According to RPBE, the (221) surface of Nb3Al2C (P4132) (slab: large) has an adsorption energy of atomic oxygen at the GGA-RPBE level of -2.362 eV.